Simulation summary

r2SCAN+rVV10 predicts that a-Si₃N₂ (2.467 g/cm3) (remark: a learned potential made the glass) has a specific heat capacity in the harmonic approximation at 500 K of 0.923 J g⁻¹ K⁻¹ and a specific heat capacity in the harmonic approximation at 600 K of 0.972 J g⁻¹ K⁻¹. r2SCAN+rVV10 gives a-SiAlON (32.1 at.% Si, 9 at.% Al, 21.2 at.% O and 37.7 at.% N) (remark: a learned potential made the glass) a specific heat capacity in the harmonic approximation at 500 K of 0.969 J g⁻¹ K⁻¹ and a specific heat capacity in the harmonic approximation at 600 K of 1.04 J g⁻¹ K⁻¹. r2SCAN+rVV10 gives amorphous Si68La26B6 oxynitride with 45% N (remark: a learned potential made the glass) a specific heat capacity in the harmonic approximation at 500 K of 0.640 J g⁻¹ K⁻¹ and a specific heat capacity in the harmonic approximation at 600 K of 0.678 J g⁻¹ K⁻¹. r2SCAN+rVV10 predicts that amorphous aluminum zirconium oxide (Al₀.₆₁Zr₀.₃₉O₁.₆₉₅) (remark: a learned potential made the glass) has a specific heat capacity in the harmonic approximation at 500 K of 0.729 J g⁻¹ K⁻¹ and a specific heat capacity in the harmonic approximation at 600 K of 0.762 J g⁻¹ K⁻¹.